When Ta4Nb2Si3C3 (space group C2/c) is calculated with DFT (r2SCAN), the electrons per atom (filled shells, C 2p) is 3.2 and the band centre from the Fermi level (filled shells, C 2p) is -4.98 eV.
We ran DFT (r2SCAN) on Zr9Co7In14 (space group Fm-3m) and found that its net moment is 0.1 μB/atom.
We ran DFT (r2SCAN) on PuPaP2 (space group R-3m) and found that its permittivity at 633 nm (ε1) is 3.2 and its permittivity at 633 nm (ε2) is 14.
When ZnPt4Sr2Si3 (space group P-4m2) is calculated with DFT (r2SCAN), the bulk modulus is 125 GPa.
We ran DFT (r2SCAN) on AuZr4GeC2 (space group P-6m2) and found that its plasma frequency is 3.40 eV, its rms Fermi velocity is 4.16 ×10⁵ m/s, its resistivity times mean free path is 19.6 ×10⁻¹⁶ Ω m², its lowest plasma frequency is 1.96 eV, its highest plasma frequency is 3.93 eV and its resistivity times mean free path along best axis is 15.3 ×10⁻¹⁶ Ω m².
We ran DFT (r2SCAN) on Si4C4HF (space group P3m1) and found that its bulk modulus is 91 GPa.
We ran hybrid DFT (HSE06) on a (10-10)-oriented surface of cesium hexafluoroplatinate(IV) (Cs2PtF6) (space group P-3m1) (10.7 Å film) and found that its surface electron affinity is 2.0 eV.
When Sn3Rh4Nb4Sb (space group P-43m) is calculated with DFT (r2SCAN), the lowest optical phonon at the zone centre (negative if imaginary) is 73.96 cm⁻¹.
We ran r2SCAN+rVV10 on YNaGeCl6 (space group P-31c) and found that its hole mass (in the ab plane) is 7.6 m_e.
We ran r2SCAN+rVV10 on Np2MnNa3Se6 (space group C2/m) and found that its electrons per atom (filled shells, Mn 3d) is 5.3, its band centre from the valence band top (filled shells, Mn 3d) is -3.38 eV, its electrons per atom (filled shells, Np 6d) is 2.2, its electrons per atom (filled shells, Np 5f) is 4.1, its band centre from the valence band top (filled shells, Np 5f) is -0.93 eV and its electrons per atom (filled shells, Se 4p) is 4.8.
We ran hybrid DFT (HSE06) on a substitutional tin impurity at the silicon site in amorphous Si0.4N0.4O0.2 (mean over sites) (remark: this method failed its lab check in oxides; a learned potential made the glass) and found that its effective correlation energy U (charge -1) is -0.17 eV.
We ran DFT (r2SCAN) on ThNd2Si4 (space group Immm) (remark: 4f moments left out) and found that its net moment is 0.0 μB/atom.
We ran r2SCAN+rVV10 on CsK2VSe4 (space group I-42m) and found that its field gradient Vzz (Cs) is -6.78 ×10²¹ V/m², its field gradient's asymmetry (Cs) is 0.00, its quadrupole coupling size (Cs) is 0.562 MHz, its highest NQR line (Cs) is 0.120 MHz, its field gradient Vzz (K) is 3.27 ×10²¹ V/m² and its field gradient's asymmetry (K) is 0.00.
When As2Te5 (space group C2/m) (+1% biaxial strain in the (100) plane) is calculated with rev-vdW-DF2, the density of states within about 0.2 eV of the Fermi level is 0.167 states/eV per atom, the energy relative to the unstrained cell is 1.622 meV/atom and the mean in-plane stress, positive in tension is 0.810 GPa.
When Bi2Sb4SeTe8 (space group Cm) is calculated with r2SCAN+D3(BJ), the volume is 33 Å³/atom.
We ran r2SCAN+rVV10 on C14H17BF2N4 (space group P-1) and found that its mean electron mass is 6.30 m_e.